Computed values

- tetragonal InRh2Mg in P4/mmm: rev-vdW-DF2 volume of the unit cell 62.93 Å³, number of atoms in the cell 4, volume per atom 15.73 Å³
- tetragonal Li4PH in I41/a: PBEsol volume of the unit cell 335.5 Å³, number of atoms in the cell 24
- Ta3VCo2 in Fmm2: SOGGA11 unit cell volume (24 atoms) 368.8 Å³, volume per atom 15.37 Å³
- trigonal Bi8Mg11 in P-3m1: PBE volume of the unit cell (19 atoms) 566.8 Å³
- tetragonal ErSm2Si2 in P4/mbm: r2SCAN conventional cell volume (10 atoms) 244.7 Å³
- tetragonal CoZr4Si in I422: r2SCAN unit cell volume (Z = 2) 228.5 Å³
- α-molybdenum(IV) telluride: LDA unit cell volume (6 atoms) 148.7 Å³, volume per atom 24.78 Å³
- CuAgIrBr6 in R3: r2SCAN+D3(BJ) volume of the unit cell (hexagonal axes) 677.5 Å³, number of formula units Z 3, volume per atom 25.09 Å³
- antiperovskite AlLa3C: PBEsol cell volume (5 atoms) 135.4 Å³
- rhombohedral SiBO3F in R3: r2SCAN+rVV10 unit cell volume (hexagonal axes, 18 atoms) 259.7 Å³
- HfTaReZn in F-43m: PBE unit cell volume 273.1 Å³, number of formula units Z 4
- hexagonal zinc telluride in P63mc: AM05 volume of the conventional unit cell 112.9 Å³, number of formula units Z 2
- triclinic Ti9Bi4O18 in P-1: PBEsol unit-cell volume (Z = 2) 988.3 Å³
- tetragonal beryllium dicarbide in P42/mnm: r2SCAN+rVV10 volume of the conventional unit cell 57.69 Å³, number of atoms in the cell 6
- orthorhombic PtNi3La2Si2Ge2 in I212121: HISS volume of the conventional unit cell (40 atoms) 672.5 Å³, volume per atom 16.81 Å³
- monoclinic CdAu6Mn in C2/m: PBEsol cell volume (16 atoms) 270.1 Å³